According to MACE-MPA-0 (machine-learned potential), tetragonal FeCo₂Pd [P4/mmm] has a c44 of 118.4 GPa, a Poisson's ratio from the Hill-averaged bulk and shear moduli of 0.294, a longitudinal wave speed cL in a polycrystal of 5.582 km/s, a S-wave velocity of the polycrystalline material of 3.012 km/s and a Debye characteristic temperature from elastic data of 430.8 K. At the r²SCAN level, Ca5Ga6 [Cmmm] shows an ε2 at 3 eV excluding the intraband (Drude) term of 9.7 and an ε2 at 5 eV excluding the intraband (Drude) term of 5.9.